First-principles data

GeOS2Sr in P212121, orthorhombic, T = 600 K | r²SCAN | lattice thermal conductivity 0.83 W/(m K) | isotopically pure lattice thermal conductivity 0.84 W/(m K) | lattice thermal conductivity in 100 nm grains 0.75 W/(m K) | lattice thermal diffusivity 0.49 mm²/s | isochoric heat capacity 1.70 MJ/(m³ K) | heat capacity weighted anharmonic linewidth percent of frequency 6.3
CaGaPd4Zn2 in R-3m, rhombohedral | r²SCAN | permittivity at 633 nm (ε1) -7.7 | permittivity at 633 nm (ε2) 10
LiCe3(PO4)4 in P1 | r²SCAN+U | magnetisation 0.039 T
BiLa3Rb4S8 in R-3m, rhombohedral | HSE | calculated band gap 3.31 eV
C2RhSr in P41, tetragonal | r²SCAN | colour CIELAB (L*) 65 | colour CIELAB (a*) -2 | colour CIELAB (b*) -3 | colour CIELAB (C*) 4
SeTa2 in P4/nmm, tetragonal, T = 600 K | r²SCAN+rVV10 (remark: metallic, and in good metals electrons carry most of the heat; by r2SCAN, their part is 5.2 W/(m K) at 300 K; the lattice part leaves out scattering by electrons, so may be too high) | lattice thermal conductivity 5.6 W/(m K) | isotopically pure lattice thermal conductivity 5.6 W/(m K) | lattice thermal conductivity in 100 nm grains 4.4 W/(m K) | lattice thermal diffusivity 2.6 mm²/s | isochoric heat capacity 2.17 MJ/(m³ K) | heat capacity weighted anharmonic linewidth percent of frequency 1.4
BS3Y in C2/m, monoclinic, +2.25% biaxial strain in (001), no Poisson relaxation | r²SCAN | energy relative to the unstrained cell 10.70 meV/atom | mean in-plane stress, positive in tension 3.999 GPa
PtAu2Sn4 in C2/m | r²SCAN | interband ε2 (3 eV) 13 | interband ε2 (5 eV) 5.5